compound & space group & theory & result & measured \\
\hline
PbSnTe2 & R-3m & r2SCAN+rVV10 & in-plane (ab) hole effective mass 0.086 mₑ; m*$_h$,∥c 0.076 mₑ & Pb0.50Sn0.50Te (alloy): hole mass = 0.385 m_e (4.5e+20 carriers per cm³, 77 K, electric susceptibility mass, p-type, infrared reflectivity); Pb0.50Sn0.50Te (alloy, NaCl type, Fm-3m): hole mass = 0.385 m_e (4.5e+20 carriers per cm³, 77 K, susceptibility mass, p-type, Drude fit, infrared reflectivity) \\
AsTe$_2$ & P2$_1$ & r2SCAN+rVV10 & effective mass of holes in a direction inclined at 19° to [10$\bar{1}$] 0.52 mₑ; effective mass of holes in a direction inclined at 14° to [101] 1.1 mₑ; m$_h$* along b 1.3 mₑ & - \\